First-principles data

DFT (r2SCAN) gives W2O5 (tungsten pentoxide) (space group P-1, no. 2) an E_f of -2.21 eV/atom. When W2O5 (phase not stated) is measured, the formation enthalpy is -1410 kJ/mol (298 K).
DFT (r2SCAN) predicts that the Sr3PbGa2Ta2O12 (10-11) surface (space group R-3, no. 148) (same facet, different termination) has a surface energy γ of 1.20 J m-2.
DFT (PBEsol) gives Hf2Co3Ge (space group P63/mmc, no. 194) (remark: without LO-TO splitting) a highest-frequency Γ mode without LO–TO splitting of 333 cm-1.
rVV10 gives Zr2SnSSe5 (space group P3m1, no. 156) a calculated Eg^dir of 0.851 eV.
DFT (PBEsol) predicts that Mg4S3Te (space group R3m) has an elastic constant C13 of 33.39 GPa, an elastic constant C33 of 84.59 GPa, an elastic constant C44 of 12.07 GPa, a Hill-averaged Poisson ratio of 0.358, a polycrystalline P-wave velocity of 5.158 km/s and a transverse acoustic velocity vT in polycrystalline form of 2.426 km/s.
DFT (r2SCAN) gives Mg4Rh2In3 (space group C2/m) an elastic constant C11 of 109 GPa, an elastic constant C12 of 54.9 GPa, an elastic constant C13 of 38.9 GPa, an elastic constant C22 of 145 GPa, an elastic constant C23 of 62.0 GPa and an elastic constant C33 of 104 GPa.
an independent-particle absorption spectrum (r²SCAN+rVV10, shifted to HSE06's gap) predicts that NdAsSe (space group Imm2, no. 44) (gap: HSE06, wavelength: 589, thickness: 500) (remark: 4f levels left out) has a calculated absorption onset offset E_onset − Eg of 0.02 eV, a refractive index at 589 nm of 3.54 and a birefringence value (Δn) at λ = 589 nm of 1.263.
DFT (r2SCAN) gives Zr2CoSb (space group P21/m, no. 11) a DOS at the Fermi level (SOC included) of 0.59 per eV per atom.